Crystal	Symmetry	Case	Functional	Result
Ir1 Ni7	Fm-3m, no. 225	-1.5% uniaxial strain along [001]	PBEsol	magnetic moment per atom 0.5 μ_B/atom
Fe8 Hf1 Mg3	R3m, no. 160	-	r2SCAN	magnetization 1.23 T; spin polarisation P(E_F) -52 %